r²SCAN run on CuAu-ordered Ga2PAs (P-4m2, No. 115) finished: unit cell volume = 85.82 Å³, number of atoms in the cell = 4
PET-MAD-S 1.6 (machine-learned potential) run on SrGaAlS4 (P4/nbm) finished: unit cell volume (14 atoms) = 333.8 Å³
PET-MAD-S 1.6 (machine-learned potential) run on Sn3GeSi (R3m, No. 160) finished: unit cell volume (hexagonal axes) = 886.7 Å³, number of formula units Z = 6
rigid-ion Morse (force field) run on åkermanite (Ca2MgSi2O7) finished: unit cell volume (Z = 2) = 317.9 Å³
GGA-PBE run on tetragonal SrRuO3 (I4/mcm, No. 140) finished: unit cell volume (20 atoms) = 248.7 Å³
GGA-PBEsol run on stumpflite (PtSb) finished: unit cell volume (4 atoms) = 82.40 Å³
r²SCAN run on Hf2Fe17 (R-3m, No. 166) finished: unit cell volume (hexagonal axes) = 742.7 Å³, number of atoms in the cell = 57, volume per atom = 13.03 Å³
r²SCAN run on ScHf2O6 (P-62m, No. 189) finished: unit cell volume (9 atoms) = 87.39 Å³
r²SCAN run on TiRuWN3 (P-6, No. 174) finished: unit cell volume = 59.08 Å³, number of formula units Z = 1
GGA-PBEsol run on NiAg6Al (P4/mmm, No. 123) finished: unit cell volume = 124.8 Å³, number of atoms in the cell = 8
MACE-MPA-0+D3(BJ) (machine-learned potential) run on BeZn3SeTe3 (Amm2, No. 38) finished: unit cell volume (Z = 2) = 406.0 Å³
r2SCAN+rVV10 run on Sc3YAlN5 (R3m, No. 160) finished: unit cell volume (hexagonal axes, 30 atoms) = 339.8 Å³, volume per atom = 11.33 Å³
r²SCAN run on Ti2BN (Cmcm, No. 63) finished: unit cell volume = 161.4 Å³, number of formula units Z = 4, volume per atom = 10.09 Å³
PET-OMat-S+D3(BJ) (machine-learned potential) run on cubic perovskite KMnF3 finished: unit cell volume (5 atoms) = 75.99 Å³, volume per atom = 15.20 Å³
r²SCAN run on CdGa4P4S (Cm, No. 8) finished: unit cell volume (20 atoms) = 422.0 Å³, volume per atom = 21.10 Å³
r²SCAN run on YCo3 (R-3m, No. 166) finished: unit cell volume (hexagonal axes) = 527.4 Å³, number of atoms in the cell = 36